DFT results

- R-3 ZnPtF6(01-12) on P42/mnm MgTa2O6(101): r2SCAN+rVV10 work of interfacial separation 0.975 J/m², closest atomic contact across the interface 1.90 Å, interface dipole Δ 1.44 eV
- Fm-3m Ag(100) on Pm-3m NdCd(100): r2SCAN+rVV10 work of interfacial separation 2.11 J/m², closest atomic contact across the interface 2.82 Å, ΔΦ (Ag relative to NdCd) 1.40 eV
- copper (111) coating on Hf-ended hafnium diboride (0001) (aluminium diboride structure): r2SCAN+rVV10 work of separation (WoS) 4.26 J/m², effective work of adhesion min(W_sep, 2γ_metal) 3.71 J/m², equilibrium contact angle 0 deg, interface spacing 2.26 Å
- Fm-3m Rb2O(111) on P63/mmc BaNiO3(10-10): r2SCAN+rVV10 work of interfacial separation 0.698 J/m², closest atomic contact across the interface 2.49 Å, interface dipole Δ -1.13 eV
- cubic sodium chloride (110) on a hexagonal silicon nitride (10-10) substrate, lattice match 2: r2SCAN+rVV10 work of interfacial separation 0.928 J/m², closest atomic contact across the interface 2.17 Å, interface dipole Δ -1.07 eV
- orthorhombic nickel monoboride (111) on a monoclinic CuAl (001) substrate: r2SCAN+rVV10 work of interfacial separation 2.82 J/m², closest atomic contact across the interface 2.14 Å, ΔΦ (NiB relative to CuAl) 1.30 eV
- tetragonal cobalt(II) fluoride (110) on a tetragonal manganese(II) fluoride (110) substrate: r2SCAN+rVV10 work of interfacial separation 1.51 J/m², closest atomic contact across the interface 1.97 Å, interface dipole Δ 0.229 eV
- orthorhombic Pt2Ge3 (100) on a cubic silver (110) substrate: r2SCAN+rVV10 work of interfacial separation 2.12 J/m², closest atomic contact across the interface 2.60 Å, ΔΦ (Pt2Ge3 relative to Ag) 0.467 eV